Calculated properties

| formula | symmetry | functional | result |
|---|---|---|---|
| Ge₃Te₄ | R-3m, rhombohedral | r²SCAN+rVV10 | shear modulus 8 GPa; Young's modulus 24 GPa |
| Ca₄FeAl₅Si₆O₂₄(OH)₂ | Pm, monoclinic | r²SCAN+U | shear modulus 68 GPa; Young's modulus 173 GPa |
| Ba₄NiSbO₈ | Cmmm, orthorhombic | r²SCAN+U | shear modulus 37.4 GPa; Young's modulus 100 GPa; Poisson ratio 0.34; density 6.52 g/cm³; hydrostatic bulk modulus 102 GPa; universal anisotropy index 2.5 |
| BaMg5Ge2 | Immm | r2SCAN meta-GGA | shear modulus 36.0 GPa; Young's modulus 84.9 GPa; Poisson ratio 0.18; density 3.46 g/cm³; hydrostatic bulk modulus 44.2 GPa; universal anisotropy index 0.12 |